ordered YSc$_{3}$Sb$_{1.5}$As$_{2.5}$ (space group #44)
functional: LDA
remark: doubtful: it includes the strain energy of another functional's geometry
ΔH$_{mix}$ relative to YSc$_{3}$Sb$_{4}$ (Cmmm) and YSc$_{3}$As$_{4}$ (Cmmm): 58.27 meV/atom